Mn2YO4 in R-3m / SevenNet-l3i5 (machine-learned potential) / unit cell volume (hexagonal axes, Z = 6) 555.6 Å³ / volume per atom 13.23 Å³
SnCu6Ge in Pmm2 / r2SCAN / conventional cell volume (8 atoms) 105.8 Å³